Formula & Space group & Theory & Result \\
\hline
ZnRb$_{2}$GeSe$_{4}$ & P4/nbm & HSE & volume of the unit cell 466.1 Å³; number of formula units Z 2; volume per atom 29.13 Å³ \\
AsTaF$_{8}$ & Cmmm & PBE+D3(BJ) & conventional cell volume 306.7 Å³; number of formula units Z 2 \\
HSe & P4$_{1}$2$_{1}$2 & LDA & unit-cell volume 255.9 Å³; number of formula units Z 8 \\
D019 Ir$_{3}$W & P6$_{3}$/mmc & HSE & unit cell volume 113.9 Å³; number of formula units Z 2 \\
AgK$_{2}$I$_{2}$Br & Immm & PET-OMat-S (machine-learned potential) & conventional cell volume 459.7 Å³; number of formula units Z 2 \\
Sn$_{3}$Ti$_{3}$Ta$_{2}$Zr & Amm2 & HSE & unit cell volume 347.6 Å³; number of atoms in the cell 18 \\
ZnSn$_{2}$MgSe$_{4}$ & P$\bar{4}$2m & GGA-PBEsol & unit cell volume 240.3 Å³; number of formula units Z 1; volume per atom 30.03 Å³ \\
Al$_{3}$PAsSb & C222$_{1}$ & PET-OMAD-S (machine-learned potential) & volume of the conventional unit cell 571.9 Å³; number of atoms in the cell 24; volume per atom 23.83 Å³ \\
cubic caesium lithium molybdate & - & r²SCAN & unit cell volume (28 atoms) 595.8 Å³; volume per atom 21.28 Å³ \\
Mg$_{4}$Ag$_{3}$RbSb$_{4}$ & I4mm & PET-OMAD-S (machine-learned potential) & unit cell volume (24 atoms) 725.1 Å³; volume per atom 30.21 Å³ \\
ordered AlSe$_{0.75}$S$_{0.25}$ & P3m1 & PBE+D3(BJ) & cell volume (8 atoms) 189.5 Å³ \\
Pd$_{4}$Ti$_{3}$ & I4/mmm & PET-OMat-S (machine-learned potential) & unit cell volume 221.7 Å³; number of formula units Z 2 \\
ZnCa$_{3}$O$_{4}$ & Pm & BLYP & volume of the unit cell (Z = 1) 129.3 Å³ \\
magnesium titanium trioxide & R3m & GGA-PBE & unit cell volume (hexagonal axes, Z = 3) 181.0 Å³ \\
antiperovskite InLa$_{3}$N & Pm$\bar{3}$m & GGA-PBEsol & unit cell volume (Z = 1) 129.8 Å³ \\
V$_{4}$CP$_{2}$ & P$\bar{6}$2m & GGA-PBEsol & volume of the conventional unit cell (Z = 3) 242.2 Å³ \\